Simulation summary

compound & space group & method & volume of the unit cell (12 atoms) [Å³] & volume per atom [Å³] \\
\hline
AlGa$_3$Ge$_4$Pt$_4$ & P$\bar{4}$3m, No. 215 & HSE06 & 211.2 & 17.60 \\